r2SCAN+rVV10 predicts that a (110) slab of chalcopyrite CuGaTe$_2$ (terminated by CuGaTe$_2$ over CuGaTe$_2$) has a surface energy per unit area of 0.50 J/m^2. r2SCAN meta-GGA gives a (001) slab of Cu$_2$CdSiSe$_3$S (Cm) (remark: may be polar) a surface energy per unit area of 0.96 J/m^2. r2SCAN meta-GGA predicts that the (001) surface of Ag2HgGeTeS3 (Cm) (remark: may be polar) has a surface energy per unit area of 0.73 J/m^2. r2SCAN meta-GGA predicts that the (100) surface of V4Al3 (I4/mmm) (4.7 Å film) has a surface energy per unit area of 2.46 J/m^2. r2SCAN+rVV10 predicts that a (120) slab of V$_5$Cr (Cmmm) has a surface energy per unit area of 2.96 J/m^2. r2SCAN meta-GGA gives a (101) slab of Ag$_2$InGaSe$_4$ (I$\bar{4}$) a surface energy per unit area of 0.34 J/m^2. r2SCAN meta-GGA gives a (10$\bar{1}$0) slab of Mg$_3$Ta$_6$O$_{11}$ (P$\bar{3}$m1) (terminated by a half-occupied layer of O over MgO) a surface energy per unit area of 1.77 J/m^2. r2SCAN meta-GGA predicts that a (011) slab of RuRe$_2$O$_6$ (Pbcn) has a surface energy per unit area of 1.72 J/m^2. r2SCAN+U gives a (010) slab of LiMnPO$_4$ (Cmcm) (terminated by a half-occupied layer of O over Li) a surface energy per unit area of 0.75 J/m^2. r2SCAN meta-GGA predicts that the (001) surface of Fe2Co (I4/mmm) has a surface energy per unit area of 2.85 J/m^2. r2SCAN meta-GGA gives a (101) slab of L10 FeNi a surface energy per unit area of 2.34 J/m^2. r2SCAN meta-GGA gives a (100) slab of PtIn$_{14}$Ge$_6$S$_{28}$ (P$\bar{1}$) (remark: perhaps lowered by a distortion) a surface energy per unit area of 0.30 J/m^2. r2SCAN meta-GGA predicts that a (100) slab of BaSr$_4$Ti$_5$O$_{15}$ (P4/mmm) has a surface energy per unit area of 1.22 J/m^2. r2SCAN meta-GGA gives the (110) surface of Bi3IrO7 (Cmcm) (ending in half a plane of Bi over Bi) a surface energy per unit area of 0.63 J/m^2. HISS predicts that the (100) surface of Ti4MoN4 (I4/m) (9.9 Å film) (remark: doubtful: it includes the strain energy of another functional's geometry) has a surface energy per unit area of 2.56 J/m^2. r2SCAN meta-GGA gives a (203) slab of NaSr$_4$GaAs$_2$Te$_3$ (P2$_1$/c) a surface energy per unit area of 0.32 J/m^2.